Q: What does r²SCAN give for tetragonal Fe2CaSr4O6S2 (space group P-4m2)?
A: The elastic constant (C11) is 153 GPa, the elastic constant (C12) is 69.1 GPa, the elastic constant (C13) is 48.5 GPa, the elastic constant (C33) is 138 GPa, the elastic constant (C44) is 25.1 GPa and the elastic constant (C66) is 61.1 GPa.